Calculated properties

AgCuVO4 (Pnma); HSE06 hybrid DFT; theoretical band gap 2.98 eV
Co0.083Ga1.917O3 (C2/m), random substitutional alloy; HSE06 hybrid DFT; theoretical band gap 4.17 eV
ScNiAs (F-43m); HSE06 hybrid DFT; theoretical band gap 0.71 eV
C9H13N3OSSn (P2_1); HSE06 hybrid DFT; theoretical band gap 3.03 eV
Rb3AsCl6 (P2_1/c); HSE06 hybrid DFT; theoretical band gap 4.44 eV
MgGe0.875Si0.125As2 (I-42d), random alloy; HSE06 hybrid DFT; theoretical band gap 1.60 eV
ordered Hg0.125Zn0.875S (P3m1); PBEsol+U; theoretical band gap 1.00 eV
Ca2Pt4Ga3Sb (P-4m2); r2SCAN meta-GGA; theoretical band gap 0.00 eV
YMnInO5 (Cm); r2SCAN+U; theoretical band gap 1.00 eV
Sr3Mn2TcO9 (P-3m1); r2SCAN+U; theoretical band gap 0.00 eV
Nb3Ni2 (P63/mmc); HSEsol; theoretical band gap 0.00 eV
ordered NiSb0.5As1.5 (Pm); HSE06 hybrid DFT; theoretical band gap 0.00 eV
CuScSe2 (P3m1); DD-RSH-CAM; theoretical band gap 1.67 eV
La2Pd3Ag (Pnma); r2SCAN meta-GGA; theoretical band gap 0.00 eV
BaSn2VCl8 (P-1); HSE06 hybrid DFT; theoretical band gap 3.22 eV
ordered Zn0.5Cd0.5N2F2 (C2/m); HSE06+D3(BJ); theoretical band gap 6.58 eV